First-principles data

NaCuSiS3 in No. 9 by r2SCAN -> cell volume (Z = 4) 487.4 Å³, volume per atom 20.31 Å³
Si4Ge3C in No. 215 by PET-OMAD-S (machine-learned potential) -> cell volume V 143.2 Å³, number of atoms in the cell 8
Ta2RhPd in P4/mmm by PET-OMat-S (machine-learned potential) -> conventional cell volume 64.62 Å³, number of atoms in the cell 4
GaAlP2 in No. 6 by GFN1-xTB (tight binding) -> unit cell volume 351.2 Å³, number of formula units Z 4, volume per atom 21.95 Å³
AlGaS2Te in No. 8 by PET-OMat-S (machine-learned potential) -> unit cell volume 257.1 Å³, number of formula units Z 2
ZrTa4Nb in No. 164 by r2SCAN -> unit-cell volume (6 atoms) 112.1 Å³
WCo2 in No. 139 by r2SCAN -> unit-cell volume 74.40 Å³, number of formula units Z 2
YbPdLi4 in No. 216 by HSE06 -> cell volume V 457.1 Å³, number of formula units Z 4
RuCo in No. 166 by PBE (remark: not the ground state) -> volume of the conventional unit cell (hexagonal axes) 74.68 Å³, number of formula units Z 3
NiRhPb3 in No. 62 by PBEsol -> volume of the unit cell 430.2 Å³, number of atoms in the cell 20, volume per atom 21.51 Å³
NbMoSi4 in C2/m by r2SCAN+D3(BJ)-ATM -> cell volume (Z = 2) 166.1 Å³
Ga2Se in P-3m1 by r2SCAN+rVV10 -> cell volume V 1647 Å³, number of formula units Z 24